Calculated properties

- tetragonal Mg14CuFeO16 (space group P4/mmm, No. 123): PET-OMat-S (machine-learned potential) volume of the conventional unit cell (Z = 1) 311.0 Å³
- orthorhombic Zr2Sc4FeAs2 (space group Amm2, No. 38): SevenNet-0 (machine-learned potential) (remark: doubtful: it relaxed to a cell whose proportions differ from the given one's by over 8%) volume of the conventional unit cell (18 atoms) 349.3 Å³
- Mg3Ga2Al2B8 (space group P-3m1): DFT (r2SCAN) volume of the conventional unit cell 159.9 Å³, number of atoms in the cell 15
- monoclinic Sr8Te5Se (space group C2/m, No. 12): DFT (r2SCAN) volume of the conventional unit cell 1128 Å³, number of formula units Z 2
- tetragonal Cs4OI2 (space group I4/mmm, No. 139): PET-OMAD-S (machine-learned potential) volume of the conventional unit cell (14 atoms) 627.1 Å³, volume per atom 44.80 Å³
- rhombohedral Mg4Zn2As2Te3 (space group R-3m, No. 166): r2SCAN+rVV10 volume of the conventional unit cell (hexagonal axes, 33 atoms) 746.1 Å³
- layered LiCoO2: hybrid DFT (HSE06) volume of the conventional unit cell (hexagonal axes, Z = 3) 94.80 Å³
- orthorhombic LaLuAg2O2 (space group Imma, No. 74): MS1 volume of the conventional unit cell (24 atoms) 466.3 Å³